Ag4Au8Sb (Pmm2) by DFT (r2SCAN) → density of states at the Fermi energy 0.28 per eV per atom
scandium orthoaluminate (R-3) by Boltzmann equation in the hybrid HSE06 → relative coherence contribution to the lattice thermal conductivity at 300 K (BTE, HSE06) 3.88 %, HSE06 Boltzmann-transport lattice thermal conductivity anisotropy (highest/lowest direction) at 300 K 1.02, HSE06 lattice thermal conductivity along the least conductive direction at 300 K 15.3 W/m-K, HSE06-BTE average phonon linewidth normalized by frequency at 300 K 1.35 %, direction-averaged lattice thermal conductivity κ_lat at 300 K from the HSE06 phonon BTE 15.37 W/m-K
AlCs2F6 (Fm-3m) by hybrid DFT (HSE06) → theoretical energy gap 0.94 eV
C14H15NO5 (P-1) by r2SCAN+rVV10 → theoretical minimum direct band gap 3.41 eV
C7H5NO5Pb (P21/c) by r2SCAN+rVV10 → mean N Bader volume 13.8 Å³, mean H Bader volume 4.2 Å³, mean Pb Bader volume 21.7 Å³, mean C Bader volume 8.1 Å³, mean O Bader volume 16.2 Å³
La4Pd3Sb8 (P-4m2) by r2SCAN+rVV10 → plasma frequency ω_p 3.36 eV, v_F,rms 4.17 ×10⁵ m/s, product of electrical resistivity ρ and carrier mean free path λ 20.5 ×10⁻¹⁶ Ω m², lowest free-carrier plasma energy 1.02 eV, largest principal value of ω_p 4.05 eV, figure of merit ρλ along the optimal transport axis 14.2 ×10⁻¹⁶ Ω m²
Ta2WIr (P4/mmm) by DFT (r2SCAN) → Fermi-level DOS including spin-orbit effects 0.56 per eV per atom, spin-orbit-corrected cohesive energy E_coh 7.63 eV/atom
Ba6Hf5S16 (I4/mmm) by r2SCAN+rVV10 and r2SCAN → average ħω_LO 34 meV
indium beta-alumina (Al11InO17), (0001) surface, terminated by a half layer of InO over Al by DFT (r2SCAN) → E_CBM − E_SS (lowest unoccupied surface state) 0.49 eV, isotropic surface stress f (tensile positive) -0.8 N/m
V2MnIr2Ru (I4mm) by PET-OMat-S (machine-learned potential) (remark: doubtful: the cell and its end members may not have kept one structure) → mixing energy relative to V2MnRu3 and V2MnIr3 in the P4/mmm structure -7.236 meV/atom
YDyRb2Te4 (P2/m) by r2SCAN+rVV10 → occupation n_4p per Rb atom 6.0, normalized first moment of the occupied Rb 4p projected density of states about the VBM -11.20 eV, occupation n_5d per Dy atom 1.8, occupation n_4d per Y atom 1.8, occupation n_5s per Te atom 1.7, normalized first moment of the occupied Te 5s projected density of states about the VBM -10.07 eV
AsS2 (P21), arsenic-site iridium (site 3 of 4), 1 in 8 by DD-r2SCANH → theoretical width of the largest electronic gap close to E_F 1.498 eV, theoretical energy gap between occupied and unoccupied states 1.498 eV